According to PBEsol, BaB2HfO6 in R-3c has a volume of the conventional unit cell (hexagonal axes, 60 atoms) of 772.3 Å³. According to CHGNet 0.3.0 (machine-learned potential), orthorhombic PbGe$_{2}$SSe$_{2}$ in Imm2 has a unit-cell volume of 308.6 Å³ and a number of atoms in the cell of 12.